With r2SCAN+rVV10, we obtain for monoclinic BaAu$_{2}$GeSe$_{2}$S$_{2}$ (space group C2) a Ge NQCC (absolute value) of 1.67 MHz, a frequency of the uppermost Ge NQR line of 0.275 MHz, an electric field gradient (EFG) V$_{zz}$ at selenium nuclei of -28.8 ×10²¹ V/m², an asymmetry parameter η of the Se EFG tensor of 0.87, an electric field gradient (EFG) V$_{zz}$ at sulfur nuclei of -12.5 ×10²¹ V/m² and an asymmetry parameter η of the S EFG tensor of 0.90.
With r2SCAN+rVV10, we obtain for orthorhombic K$_{2}$S$_{3}$ (space group Cmc2$_{1}$) a modulus of elasticity in shear of 12.2 GPa, a Young's modulus of 30.9 GPa, a ν of 0.26, a density ρ of 2.20 g/cm^3, a bulk modulus B of 21.2 GPa and a universal anisotropy of 0.33. In the lab, K2S3 (Cmc21) shows a density of 2.14 g/cm³.
Calculations on monoclinic ordered La$_{3}$PSe$_{0.5}$S$_{1.5}$ (space group C2/m) with r2SCAN+rVV10 yield a reflectance (λ = 450 nm) of 24 %, a reflectance (λ = 550 nm) of 13 %, a reflectance (λ = 633 nm) of 6 % and a reflectance (λ = 650 nm) of 6 %.
Calculations on rhombohedral Li$_{2}$BaMg$_{2}$Si$_{2}$ (space group R$\bar{3}$m) with LDA yield a formation enthalpy of -0.4 eV atom⁻¹.
With PBEsol, we obtain for Be at the C position (BeC) (site 2 of 2) in monoclinic Y$_{2}$C$_{3}$N$_{6}$ (space group C2/m) (1/9 substitution) (remark: doubtful) a net spin magnetisation per cell of 2 μ_B and a maximum atom-resolved spin moment of 0.863 μ_B.
With PBEsol+DMFT, we obtain for alpha-NiMoO$_{4}$ (+2.4% (001) biaxial strain) a largest lasting magnetic moment of any d shell in the paramagnetic regime of 1.855 μ_B and an instantaneous d-shell moment (maximum over sites) of 1.902 μ_B.
Calculations on rhombohedral Ag$_{3}$Bi$_{3}$TiSe$_{8}$ (space group R$\bar{3}$m) with r2SCAN+rVV10 yield an effective mass of electrons in the (001) plane of 1.8 m_e and a m$_{e}$* along c of 1.4 m_e.
With r2SCAN+U, we obtain for monoclinic Ba$_{3}$Zr$_{2}$MoO$_{9}$ (space group C2/m) an electric field gradient (EFG) V$_{zz}$ at zirconium nuclei of -1.66 ×10²¹ V/m², an asymmetry parameter η of the Zr EFG tensor of 0.24, a Zr NQCC (absolute value) of 7.08 MHz, a frequency of the uppermost Zr NQR line of 2.10 MHz, an electric field gradient (EFG) V$_{zz}$ at molybdenum nuclei of -10.1 ×10²¹ V/m² and an asymmetry parameter η of the Mo EFG tensor of 0.07.
With r2SCAN, we obtain for orthorhombic Pt$_{6}$Cu$_{5}$Sn (space group Immm) a (ρλ)_max (worst transport axis) of 12.8 ×10⁻¹⁶ Ω m².
Calculations on tetragonal TiIrPdZn (space group I$\bar{4}$m2) with r2SCAN yield a D(E$_{F}$) of 0.32 per eV per atom.
Calculations on tetragonal Tl$_{2}$ZnSnS$_{4}$ (space group I$\bar{4}$2m) with HSE06 yield a theoretical lowest direct bandgap of 1.27 eV, a theoretical fundamental gap including spin–orbit effects of 1.05 eV and a theoretical min. direct gap (incl. SOC) of 1.05 eV.
Calculations on orthorhombic BaGdCuSe$_{3}$ (space group Cmcm) with r2SCAN+rVV10 yield an energy separation to the next valence band of the same spin of 0.02 eV.
Calculations on rhombohedral ordered In$_{0.4}$Ga$_{0.6}$N (space group R3m) with PBEsol yield an average volume per atom of 13 Å3/atom.
With r2SCAN+rVV10, we obtain for triclinic C$_{12}$H$_{8}$AgAsF$_{6}$N$_{4}$S (space group P$\bar{1}$) an average Ag Bader charge of 0.69 e, an average C Bader charge of 0.25 e, an average As Bader charge of 3.26 e, an average N Bader charge of -0.99 e, an average H Bader charge of 0.11 e and an average S Bader charge of 0.45 e.
Calculations on trigonal In$_{5}$GaP$_{6}$ (space group P3m1) with PBEsol yield a hole eff. mass (directional harmonic avg.) of 0.149 m_e.
With r2SCAN+D3(BJ)-ATM, we obtain for orthorhombic ordered Mg$_{0.25}$Cd$_{0.75}$Se$_{0.5}$S$_{0.5}$ (space group Cmm2) a hole eff. mass (directional harmonic avg.) of 0.426 m_e, a maximum phonon frequency at Γ (simulation cell) of 332.8 cm^-1 and a MgCd$_{3}$S$_{4}$–MgCd$_{3}$Se$_{4}$ mixing energy (P$\bar{4}$3m endmembers as reference) of 5.713 meV/atom.